Calculated properties

DFT (r2SCAN) run on CaAg2Sn2 [No. 69] finished: unit cell volume = 489.7 Å³, number of atoms in the cell = 20
r2SCAN+U+rVV10 run on RbCoIrCl6 [No. 5] finished: unit cell volume (Z = 2) = 487.8 Å³
DFT-PBE run on NiAs-type PtSb [P63/mmc] finished: unit cell volume (Z = 2) = 85.62 Å³, volume per atom = 21.40 Å³
DFT-PBEsol run on Fe5Ru [Cmmm] finished: unit cell volume (Z = 2) = 138.0 Å³
DFT (r2SCAN) run on BaAu4Al4 [I4/m] finished: unit cell volume (Z = 2) = 379.8 Å³
r2SCAN+rVV10 run on MgYNiCu [No. 216] finished: unit cell volume (16 atoms) = 275.0 Å³
DFT (r2SCAN) run on Pu2TeF3 [No. 12] finished: unit cell volume = 465.6 Å³, number of formula units Z = 4
DFT-PBEsol run on Ge2BiSbTe5 [No. 8] finished: unit cell volume = 552.5 Å³, number of formula units Z = 2, volume per atom = 30.69 Å³
DFT (r2SCAN) run on molybdenum ferrite [No. 28] finished: unit cell volume (28 atoms) = 307.4 Å³, volume per atom = 10.98 Å³
HSEsol run on thallium arsenic selenide [No. 160] finished: unit cell volume (hexagonal axes, Z = 3) = 599.8 Å³, volume per atom = 28.56 Å³
DFT (r2SCAN) run on In2Ge3N4 [No. 12] finished: unit cell volume (Z = 16) = 2203 Å³
r2SCANh run on V2SiO4 [No. 227] finished: unit cell volume (Z = 8) = 552.7 Å³
r2SCAN+rVV10 run on CsAgPSe3 [No. 14] finished: unit cell volume (24 atoms) = 706.8 Å³, volume per atom = 29.45 Å³
r2SCAN+rVV10 run on rhodium tribromide [No. 163] finished: unit cell volume (Z = 4) = 411.7 Å³
r2SCANh run on Li4AuTa7O22 [No. 148] finished: unit cell volume (hexagonal axes) = 1202 Å³, number of formula units Z = 3, volume per atom = 11.78 Å³
BLYP run on aluminum antimonide [No. 216] finished: unit cell volume (Z = 4) = 251.9 Å³, volume per atom = 31.49 Å³
hybrid DFT (HSE06) run on Li2Pt [No. 225] finished: unit cell volume = 207.7 Å³, number of atoms in the cell = 12
DFT (r2SCAN) run on BiPtOsO6 [No. 149] finished: unit cell volume = 117.9 Å³, number of atoms in the cell = 9
DFT (r2SCAN) run on YScGa2N4 [R-3m] finished: unit cell volume (hexagonal axes, 24 atoms) = 268.6 Å³
DFT (r2SCAN) run on La2ScPd3Ga4 [No. 115] finished: unit cell volume = 205.8 Å³, number of atoms in the cell = 10
PET-OMAD-S (machine-learned potential) run on Ti4WN5 [No. 69] finished: unit cell volume (40 atoms) = 377.0 Å³
r2SCAN+U run on CoAuF5 [No. 15] finished: unit cell volume (28 atoms) = 394.5 Å³
DFT (r2SCAN) run on Y2ZrSi2 [No. 127] finished: unit cell volume (10 atoms) = 223.5 Å³
hybrid DFT (HSE06) run on Ca9Si4O16(O2) [No. 14] finished: unit cell volume = 856.8 Å³, number of formula units Z = 2
DFT (LDA) run on LaPtSbO6 [No. 149] finished: unit cell volume = 120.4 Å³, number of formula units Z = 1
DFT (r2SCAN) run on Ba4TlSn3 [Pmm2] finished: unit cell volume = 324.3 Å³, number of formula units Z = 1
DFT-PBEsol run on In4SbBi3 [No. 215] finished: unit cell volume (Z = 1) = 296.7 Å³, volume per atom = 37.09 Å³
PET-OMat-S (machine-learned potential) run on GeO2 [C2221] finished: unit cell volume = 406.3 Å³, number of atoms in the cell = 24, volume per atom = 16.93 Å³
r2SCAN+U+rVV10 run on Sr3CuNb2O9 [No. 12] finished: unit cell volume (30 atoms) = 384.0 Å³
DFT (LDA) run on LaCu2In3 [P6/mmm] finished: unit cell volume (6 atoms) = 122.0 Å³, volume per atom = 20.33 Å³
SCAN run on InGaAl2Sb4 [No. 115] finished: unit cell volume (8 atoms) = 243.4 Å³, volume per atom = 30.43 Å³
DFT-PBEsol run on Li3AcBi2 [No. 164] finished: unit cell volume = 150.5 Å³, number of formula units Z = 1